Computed values

- Tl2SnTe5 [I4/mcm]: r2SCAN+rVV10 energy above the convex hull 0.0 meV atom⁻¹, cohesive energy Ec 2.82 eV atom⁻¹, density of states at the Fermi level 0.02 per eV per atom, unrenormalized Sommerfeld coefficient γ0 0.40 mJ/(mol K²), mass per unit volume 7.25 g/cm³, energy of formation including the spin-orbit interaction -0.199 eV atom⁻¹ [measured: density 7.4 g/cm³ (tetragonal, X-ray density)]
- Zr5SnSb2 [I4/mcm, No. 140]: r2SCAN meta-GGA energy above the convex hull 17 meV atom⁻¹, cohesive energy Ec 5.33 eV atom⁻¹, density of states at the Fermi level 0.78 per eV per atom, unrenormalized Sommerfeld coefficient γ0 14.72 mJ/(mol K²), mass per unit volume 7.62 g/cm³, energy of formation including the spin-orbit interaction -0.735 eV atom⁻¹
- BaAuAs [P63/mmc]: r2SCAN+rVV10 energy above the convex hull 0.0 meV atom⁻¹, cohesive energy Ec 4.11 eV atom⁻¹, density of states at the Fermi level 0.03 per eV per atom, unrenormalized Sommerfeld coefficient γ0 0.24 mJ/(mol K²), mass per unit volume 8.38 g/cm³, energy of formation including the spin-orbit interaction -1.082 eV atom⁻¹
- LaAg3Al2 [Cmmm, No. 65]: r2SCAN meta-GGA energy above the convex hull 0.0 meV atom⁻¹, cohesive energy Ec 3.65 eV atom⁻¹, density of states at the Fermi level 0.40 per eV per atom, unrenormalized Sommerfeld coefficient γ0 5.70 mJ/(mol K²), mass per unit volume 7.09 g/cm³
- PdSnBi [F-43m, No. 216]: r2SCAN+rVV10 energy above the convex hull 125 meV atom⁻¹, cohesive energy Ec 3.72 eV atom⁻¹, density of states at the Fermi level 0.63 per eV per atom, unrenormalized Sommerfeld coefficient γ0 4.44 mJ/(mol K²), mass per unit volume 9.87 g/cm³, energy of formation including the spin-orbit interaction -0.201 eV atom⁻¹
- Hf6ZnGa2 [P-62m, No. 189]: r2SCAN meta-GGA energy above the convex hull 56 meV atom⁻¹, cohesive energy Ec 5.36 eV atom⁻¹, density of states at the Fermi level 0.77 per eV per atom, unrenormalized Sommerfeld coefficient γ0 16.29 mJ/(mol K²), mass per unit volume 11.96 g/cm³, energy of formation including the spin-orbit interaction -0.324 eV atom⁻¹
- Na3Mn2PuS6 [C2/m]: r2SCAN meta-GGA energy above the convex hull 28 meV atom⁻¹, cohesive energy Ec 3.94 eV atom⁻¹, density of states at the Fermi level 0.24 per eV per atom, unrenormalized Sommerfeld coefficient γ0 6.7 mJ/(mol K²), mass per unit volume 4.19 g/cm³, energy of formation including the spin-orbit interaction -1.390 eV atom⁻¹
- Ba3Cu6Ga5 [Immm, No. 71]: r2SCAN meta-GGA energy above the convex hull 104 meV atom⁻¹, cohesive energy Ec 3.34 eV atom⁻¹, density of states at the Fermi level 0.56 per eV per atom, unrenormalized Sommerfeld coefficient γ0 18.5 mJ/(mol K²), mass per unit volume 6.59 g/cm³
- Au5Bi6 [C2/m, No. 12]: r2SCAN+rVV10 energy above the convex hull 50 meV atom⁻¹, cohesive energy Ec 3.08 eV atom⁻¹, density of states at the Fermi level 0.39 per eV per atom, unrenormalized Sommerfeld coefficient γ0 10.0 mJ/(mol K²), mass per unit volume 13.45 g/cm³, energy of formation including the spin-orbit interaction 0.085 eV atom⁻¹
- Sc4NiZn [F-43m, No. 216]: r2SCAN meta-GGA energy above the convex hull 7 meV atom⁻¹, cohesive energy Ec 4.02 eV atom⁻¹, density of states at the Fermi level 1.02 per eV per atom, unrenormalized Sommerfeld coefficient γ0 14.40 mJ/(mol K²), mass per unit volume 4.28 g/cm³
- Ni12IrCu3 [P4/mmm, No. 123]: r2SCAN meta-GGA energy above the convex hull 42 meV atom⁻¹, cohesive energy Ec 4.63 eV atom⁻¹, density of states at the Fermi level 0.79 per eV per atom, unrenormalized Sommerfeld coefficient γ0 29.8 mJ/(mol K²), mass per unit volume 10.32 g/cm³, energy of formation including the spin-orbit interaction 0.037 eV atom⁻¹
- Y3AgAl [Cmcm, No. 63]: r2SCAN meta-GGA energy above the convex hull 38 meV atom⁻¹, cohesive energy Ec 4.06 eV atom⁻¹, density of states at the Fermi level 0.71 per eV per atom, unrenormalized Sommerfeld coefficient γ0 8.35 mJ/(mol K²), mass per unit volume 5.11 g/cm³
- Ca3Pt7Al2 [R-3m]: r2SCAN meta-GGA energy above the convex hull 5 meV atom⁻¹, cohesive energy Ec 5.50 eV atom⁻¹, density of states at the Fermi level 0.38 per eV per atom, unrenormalized Sommerfeld coefficient γ0 10.8 mJ/(mol K²), mass per unit volume 11.69 g/cm³, energy of formation including the spin-orbit interaction -1.043 eV atom⁻¹
- Sr2FePtO6 [P2_1/c, No. 14]: r2SCAN+U energy above the convex hull 0.0 meV atom⁻¹, density of states at the Fermi level 0.32 per eV per atom, unrenormalized Sommerfeld coefficient γ0 7.7 mJ/(mol K²), mass per unit volume 7.10 g/cm³, energy of formation including the spin-orbit interaction -2.044 eV atom⁻¹
- V4Co5 [I4/mmm, No. 139]: r2SCAN meta-GGA energy above the convex hull 117 meV atom⁻¹, cohesive energy Ec 4.72 eV atom⁻¹, density of states at the Fermi level 0.74 per eV per atom, unrenormalized Sommerfeld coefficient γ0 15.75 mJ/(mol K²), mass per unit volume 7.92 g/cm³
- Ra4PoI5 [Immm, No. 71]: r2SCAN+rVV10 energy above the convex hull 89 meV atom⁻¹, cohesive energy Ec 3.45 eV atom⁻¹, density of states at the Fermi level 0.35 per eV per atom, unrenormalized Sommerfeld coefficient γ0 8.2 mJ/(mol K²), mass per unit volume 5.65 g/cm³, energy of formation including the spin-orbit interaction -1.778 eV atom⁻¹